Q: What does r²SCAN give for Ba3Pt3Ga8 (space group Immm)?
A: The energy above the hull (EAH) is 83 meV per atom, the cohesive energy per atom is 3.93 eV/atom, the density of states at the Fermi level is 0.26 per eV per atom, the unrenormalized Sommerfeld coefficient γ_0 is 8.5 mJ/(mol K²), the calculated density is 8.12 g/cc and the formation energy per atom including spin-orbit coupling is -0.637 eV/atom.